[r²SCAN] La2Cu3Ga4Ge (P-4m2): reflectivity for light of wavelength 450 nm = 54 %, reflectivity for light of wavelength 550 nm = 55 %, reflectivity for light of wavelength 633 nm = 58 %, reflectivity for light of wavelength 650 nm = 58 %
[r²SCAN] ZrNbAl₂ (Pnma): reflectivity for light of wavelength 450 nm = 49 %, reflectivity for light of wavelength 550 nm = 49 %, reflectivity for light of wavelength 633 nm = 53 %, reflectivity for light of wavelength 650 nm = 53 %
[r²SCAN] La₃Pt₈Sn (R3m): reflectivity for light of wavelength 450 nm = 53 %, reflectivity for light of wavelength 550 nm = 54 %, reflectivity for light of wavelength 633 nm = 54 %, reflectivity for light of wavelength 650 nm = 54 %
[r²SCAN] NbIr (P2₁/m): reflectivity for light of wavelength 450 nm = 55 %, reflectivity for light of wavelength 550 nm = 54 %, reflectivity for light of wavelength 633 nm = 53 %, reflectivity for light of wavelength 650 nm = 54 %
[r²SCAN] Re₃B (Cmcm): reflectivity for light of wavelength 450 nm = 55 %, reflectivity for light of wavelength 550 nm = 60 %, reflectivity for light of wavelength 633 nm = 60 %, reflectivity for light of wavelength 650 nm = 60 %
[r²SCAN] Y2B3C2 (Cmmm): reflectivity for light of wavelength 450 nm = 29 %, reflectivity for light of wavelength 550 nm = 31 %, reflectivity for light of wavelength 633 nm = 37 %, reflectivity for light of wavelength 650 nm = 38 %
[r²SCAN] GdCd₂ (P6/mmm): reflectivity for light of wavelength 450 nm = 43 %, reflectivity for light of wavelength 550 nm = 53 %, reflectivity for light of wavelength 633 nm = 60 %, reflectivity for light of wavelength 650 nm = 61 %
[r²SCAN] Ca₂Cu₃In (Fmmm): reflectivity for light of wavelength 450 nm = 58 %, reflectivity for light of wavelength 550 nm = 62 %, reflectivity for light of wavelength 633 nm = 67 %, reflectivity for light of wavelength 650 nm = 67 %